{"formula": "Y₂Ga₂Se", "sg": "#12", "xc": "HISS", "cell volume [Å³]": 222.2, "number of atoms in the cell": 10, "volume per atom [Å³]": 22.22}
{"formula": "HfZrCS", "sg": "#160", "xc": "SevenNet-0 (machine-learned potential)", "volume of the unit cell (hexagonal axes, Z = 3) [Å³]": 183.3}